Calculated properties

cadmium selenate (CdSeO4) [Cmcm, orthorhombic]
functional: r2SCAN+rVV10
rigidity modulus: 25 GPa
tensile modulus: 65 GPa